First-principles data

SrCa4Mg in P4/mmm by r2SCAN -> ρλ along the c-axis 17.82 10⁻¹⁶ Ω m²
MgZr2C in R-3m by r2SCAN -> ρλ along the c-axis 41.74 10⁻¹⁶ Ω m²
Ti2IrN in R-3m, no. 166 by r2SCAN -> ρλ along the c-axis 19.77 10⁻¹⁶ Ω m²
Zr4Au in I4/mmm, no. 139 by PBEsol -> ρλ along the c-axis 21.36 10⁻¹⁶ Ω m², ν_H 0.336, polycrystalline longitudinal sound velocity 4.373 km/s, v_t (polycrystal) 2.174 km/s, θ_D from the mean sound velocity 263.1 K
ScInC in R-3m, no. 166 by PBEsol (remark: doubtful: the cells may differ in a second way, such as a distortion that only some of them made, so their differences needn't come from the stated change) -> ρλ along the c-axis 18.44 10⁻¹⁶ Ω m²
MoGeAs in P4/nmm, no. 129 by r2SCAN -> ρλ along the c-axis 18.80 10⁻¹⁶ Ω m²
SrPt2ZnCd in I-4m2 by r2SCAN -> ρλ along the c-axis 11.91 10⁻¹⁶ Ω m²
NbGeAs in P4/nmm, no. 129 by PBEsol -> ρλ along the c-axis 38.02 10⁻¹⁶ Ω m²
MgLaPd2Si in I-4m2, no. 119, in the unit cell of MgLaPd2Ga by PBEsol -> ρλ along the c-axis 19.07 10⁻¹⁶ Ω m²